First-principles data

Calculations on AgTe4 in R-3m, No. 166 with rev-vdW-DF2 yield a formation energy of 0.00 eV per atom.

Calculations on Ca3BiO3Cl3 in Pnma with r²SCAN yield an electron Frohlich coupling of 12.6 and a mean longitudinal polar phonon of 30 meV.

Calculations on NbBe4(1 0 0) surface in I4/mmm, No. 139 with r²SCAN yield a surface energy of 3.09 J/m².

Calculations on Tb_La in La3ZnAlS7 in P63, No. 173 (in the growth regime where the defect forms most readily) with r2SCAN with HSE06 band edges (remark: further charges may be stable) yield a formation energy with Fermi level at valence band top (charge +2) of 0.83 eV and a formation energy with Fermi level at valence band top (charge 0) of 0.43 eV.

Calculations on K5OIBr2 in Immm, No. 71 with r2SCAN+rVV10 yield a nearest neighbours (K–O) of 2.55 Å, a nearest neighbours (K–Br) of 3.26 Å and a nearest neighbours (K–I) of 3.77 Å.

With r²SCAN, we obtain for SrCdO2 in R-3m a net magnetic moment of 0.00 μB per atom.

With r2SCAN+rVV10 shifted to the HSE06 gap, we obtain for Fr2NaGdI6 in Fm-3m, No. 225 a refractive index at long wavelengths of 1.86, an electronic permittivity of 3.46, a refractive index at 589 nm of 1.91, a Abbe number of 26, an onset of direct absorption at 1 per μm of 4.03 eV and a calculated onset above band gap of 0.07 eV.

Calculations on TbFeSi in P4/nmm, No. 129 with r²SCAN (remark: metallic, and in good metals electrons carry most of the heat) yield a bulk over shear modulus of 1.92, a longitudinal sound speed of 4.63 km/s, a transverse sound speed of 2.57 km/s, a mean sound speed of 2.86 km/s, a Debye temperature of 323 K and a minimum lattice thermal conductivity of 0.78 W/(m K).

With r2SCAN+rVV10, we obtain for InTeS in Cmcm a wavelength (dip in reflectance) of 710 nm and a reflectance (dip in reflectance) of 27 %.

Calculations on Sc2SiS in R-3m, No. 166 with HSE yield a calculated band gap of 0.00 eV.

Calculations on Si2Sn in P4/nmm, No. 129 with SCAN+rVV10 yield a volume of 23.5 Å³ per atom.

With r²SCAN, we obtain for Sr3Ni2Ge3 in Cmcm a volume of 23.1 Å³ per atom.

With DD-RSH-CAM, we obtain for Ni_In in delafossite AgInO2 in R-3m, No. 166 a transition level above valence band (0/-1) of 0.51 eV and a transition level below conduction band (0/-1) of 1.85 eV.

With r²SCAN, we obtain for Sc2CrFeSi2C in Cm, No. 8 a nearest neighbours (Cr–C) of 1.82 Å, a nearest neighbours (Fe–C) of 1.83 Å, a nearest neighbours (Fe–Si) of 2.29 Å, a nearest neighbours (Cr–Si) of 2.34 Å and a nearest neighbours (Sc–C) of 2.40 Å.

With r²SCAN, we obtain for Hf4Mn in I4/m, No. 87 an absorption of a small sphere in water (400 to 700 nm) of 11 μm²/μm³ and an absorption of a small sphere in water (700 to 1350 nm) of 5.4 μm²/μm³.

With r2SCAN with HSE06 band edges, we obtain for F_O in Ga2O3 in Pbcn, No. 60 (4c site at fractional coordinates (0, 0.95, 0.25), growth optimized for forming this defect) a formation energy with Fermi level at valence band top (charge +1) of -3.00 eV and a formation energy with Fermi level at valence band top (charge 0) of 1.29 eV.